{"formula": "a-Ga23Ge10Se54S13 (at.%)", "xc": "r2SCAN+rVV10", "remark": "a learned potential made the glass; its conductivities tend to be high", "Cahill-Pohl minimum thermal conductivity at 300 K [W/(m K)]": 0.35, "Cahill-Pohl minimum thermal conductivity at high temperature [W/(m K)]": 0.36, "longitudinal speed of sound [km/s]": 2.78, "transverse speed of sound [km/s]": 1.57}
{"formula": "a-(Ta2O5)0.429(HfO2)0.571", "xc": "r2SCAN+rVV10", "remark": "a learned potential made the glass", "Cahill-Pohl minimum thermal conductivity at 300 K [W/(m K)]": 0.84, "Cahill-Pohl minimum thermal conductivity at high temperature [W/(m K)]": 0.91, "longitudinal speed of sound [km/s]": 4.33, "transverse speed of sound [km/s]": 2.36}
{"formula": "a-(Al2O3)0.351(HfO2)0.324(ZrO2)0.216(TiO2)0.108", "xc": "r2SCAN+rVV10", "remark": "a learned potential made the glass", "Cahill-Pohl minimum thermal conductivity at 300 K [W/(m K)]": 1.1, "Cahill-Pohl minimum thermal conductivity at high temperature [W/(m K)]": 1.3, "longitudinal speed of sound [km/s]": 5.95, "transverse speed of sound [km/s]": 3.21}
{"formula": "a-Se80Ge10Te10", "xc": "r2SCAN+rVV10", "remark": "a learned potential made the glass; its conductivities tend to be high", "Cahill-Pohl minimum thermal conductivity at 300 K [W/(m K)]": 0.22, "Cahill-Pohl minimum thermal conductivity at high temperature [W/(m K)]": 0.22, "longitudinal speed of sound [km/s]": 1.96, "transverse speed of sound [km/s]": 1.03}